Crystal; Space group; System; Functional; Result
Cd4TlBiAs4; P2/m; (101) surface; r²SCAN; vacuum work function 4.09 eV
Bi2Au3K2Cs; R-3m; -; r2SCAN shifted to the HSE06 gap with spin–orbit coupling; "theoretical onset energy in excess of the band gap E_g 0.13 eV; direct-transition absorption onset at α = 10 × 10⁴ cm⁻¹ 1.62 eV; direct absorption coefficient at 589 nm 37 per μm; ideal solar cell efficiency for a 0.5 μm thick absorber with direct absorption only 26.7 %"